Computed values

With r2SCAN+rVV10, we obtain for chalcopyrite BeSiAs2 a unit-cell volume of 300.6 Å³, a number of atoms in the cell of 16 and a volume per atom of 18.79 Å³.
With rVV10, we obtain for LuSiGeNbO8 (I-4m2, tetragonal) a unit cell volume (Z = 2) of 280.0 Å³.
Calculations on NbAlN (P4/nmm, tetragonal) with DFT-PBEsol yield a unit cell volume (Z = 2) of 74.52 Å³ and a volume per atom of 12.42 Å³.
With bond-order (force field), we obtain for CdZnTe2 (P3m1, trigonal) a unit cell volume of 122.8 Å³, a number of formula units Z of 1 and a volume per atom of 30.70 Å³.
Calculations on NaCl-type SnSb with DFT (LDA) yield a volume of the unit cell (Z = 4) of 220.7 Å³ and a volume per atom of 27.58 Å³.
With DFT-r2SCAN, we obtain for Zn2NBr (Pna21) a unit-cell volume of 289.0 Å³ and a number of formula units Z of 4.
With DFT-r2SCAN, we obtain for Ir3Ge7 (Im-3m, cubic) a cell volume (40 atoms) of 659.6 Å³ and a volume per atom of 16.49 Å³.
Calculations on CsMgAuSe2 (Cmme) with PET-OMat-S (machine-learned potential) yield a unit-cell volume (Z = 4) of 627.2 Å³ and a volume per atom of 31.36 Å³.